{"compound": "Sr5Sb2OTe", "space_group": "P4/mmm", "method": "SevenNet-0 (machine-learned potential)", "cell volume (Z = 1) [Å³]": 295.9}
{"compound": "SnBeP2", "space_group": "I-42d", "method": "DFT-PBEsol", "cell volume [Å³]": 312.1, "number of formula units Z": 4}
{"compound": "ZrNiCdAl", "space_group": "P-6m2", "method": "DFT-r2SCAN", "cell volume [Å³]": 137.7, "number of atoms in the cell": 8}
{"compound": "NiRhLaCa", "space_group": "Amm2", "method": "DFT-r2SCAN", "cell volume [Å³]": 181.3, "number of atoms in the cell": 8}
{"compound": "PtAgCu2", "space_group": "P2/m", "method": "EAM (force field)", "cell volume [Å³]": 54.58, "number of atoms in the cell": 4}
{"compound": "Na2S3", "space_group": "Fdd2", "method": "DFT-HSE06", "cell volume (Z = 8) [Å³]": 1074}
{"compound": "RuGa2", "space_group": "I4/mmm", "method": "DFT-PBEsol", "cell volume (Z = 2) [Å³]": 83.14}
{"compound": "Sn2CuAu", "space_group": "P-3m1", "method": "DFT-PBEsol", "cell volume (4 atoms) [Å³]": 81.20}
{"compound": "Al4Pt3Ni", "space_group": "R3", "method": "DFT-r2SCAN", "cell volume (hexagonal axes) [Å³]": 335.3, "number of atoms in the cell": 24, "volume per atom [Å³]": 13.97}
{"compound": "NiSc2As", "space_group": "Pmmn", "method": "DFT-r2SCAN", "cell volume [Å³]": 301.1, "number of formula units Z": 4, "volume per atom [Å³]": 18.82}
{"compound": "ThSrCs2O4", "space_group": "P2/m", "method": "DFT-r2SCAN", "cell volume (Z = 1) [Å³]": 168.1}
{"compound": "Y2Nb2SiO9", "space_group": "C2/m", "method": "DFT-PBEsol", "cell volume [Å³]": 674.5, "number of formula units Z": 4}
{"compound": "Mg7Tl5", "space_group": "Cmmm", "method": "DFT-r2SCAN", "cell volume (Z = 2) [Å³]": 566.4}
{"compound": "Mn4TlSbO9", "space_group": "C2/m", "method": "PBE+U", "cell volume [Å³]": 837.6, "number of atoms in the cell": 60, "volume per atom [Å³]": 13.96}
{"compound": "CaCu5-type Co5Y", "method": "DFT-PBEsol", "cell volume (6 atoms) [Å³]": 78.64, "volume per atom [Å³]": 13.11}
{"compound": "W3Nb", "space_group": "Immm", "method": "r2SCAN+SOC", "cell volume (16 atoms) [Å³]": 261.5}